Formula & Symmetry & Case & Method & Remark & Workfunction [eV] \\
\hline
trigonal Hf$_6$ON$_2$ (11$\bar{2}$1) surface & P$\bar{3}$1m & - & r2SCAN & - & 3.8 \\
orthorhombic Y$_2$RhB$_{10}$ (100) surface & Pbam & outermost layer a half layer of B, subsurface 2 B & r2SCAN & - & 4.2 \\
orthorhombic HoScOs (101) surface & Pnma & - & r2SCAN & - & 3.2 \\
tetragonal Au$_6$InAl$_2$ (114) surface & I4/mmm & - & r²SCAN+rVV10 & - & 4.7 \\
hexagonal CaPt$_2$Si (10$\bar{1}$1) surface & P6$_2$22 & - & r2SCAN & - & 3.3 \\
orthorhombic ZrCrSi (101) surface & Pnma & outermost layer ZrSi, subsurface Zr & r2SCAN & - & 3.6 \\
FePt3Ga & C2/c & (010) surface, 14.5 Å film & PBEsol & - & 5.3 \\
orthorhombic ScIrAl$_2$ (001) surface & Cmcm & 10.5 Å thick film & r2SCAN & doubtful & 4.1 \\
tetragonal Sc$_2$ZrZnN (101) surface & P4/mmm & outermost layer ScZr, subsurface ScZnN & r2SCAN & - & 3.0 \\
rhombohedral YZrP$_2$ (10$\bar{1}$0) surface & R$\bar{3}$m & 7.7 Å thick film & PBEsol & - & 3.9 \\
orthorhombic ScGe$_3$ (131) surface & Cmcm & outermost layer 2 Ge, subsurface Ge & r2SCAN & - & 4.2 \\
rhombohedral Ca$_2$MgPd$_3$ (11$\bar{2}$3) surface & R$\bar{3}$m & - & r2SCAN & - & 3.2 \\
monoclinic Sr$_2$CaZn$_9$ (100) surface & C2/m & 13.5 Å thick film & r²SCAN+SOC & - & 2.8 \\
hexagonal CaLa$_2$Ag$_6$ (10$\bar{1}$0) surface & P6/mmm & 7.1 Å thick film & HSE06 & - & 3.4 \\
cubic NbMo (221) surface & Pm$\bar{3}$m & - & r2SCAN & - & 4.0 \\
hexagonal ZrFe$_6$P$_4$ (10$\bar{1}$0) surface & P$\bar{6}$m2 & outermost layer 2 P, subsurface Fe & r2SCAN & - & 4.9 \\